Calculated properties

tetragonal RuTiSr₂O₆ (P4/mbm, No. 127) was studied in TPSS, where its magnetic moment equals 1.98 μB/formula unit. Within r2SCAN+rVV10, Pt4NiAlCo4 (Cmmm) (remark: another spin order may be lower) is found to have a net magnetic moment of 9.52 μB per formula unit. CsZnSb2 (I4/mmm) was studied in r2SCAN+rVV10, where its total magnetic moment per formula unit equals 0.00 μB. D022 Mn₃Ge was studied in r2SCAN, where its net moment equals 1.17 μB per formula unit. Within r2SCAN, tetragonal Ni₂NpSi₂ (I4/mmm, No. 139) (remark: not the ground state) is found to have a magnetic moment per formula unit of 3.95 μB. Within MS2, B2 nickel titanium (remark: in its own antiferromagnetic order) is found to have a net moment of 0.00 μB/formula unit. tetragonal UAsS (P4/nmm, No. 129) was studied in PBEsol+SOC (remark: doubtful), where its magnetic moment per formula unit equals 1.54 μB. Fe3PtPd4 (Pmmm) was studied in PBEsol (remark: another spin order may be lower), where its total spin moment equals 10.62 μB/formula unit.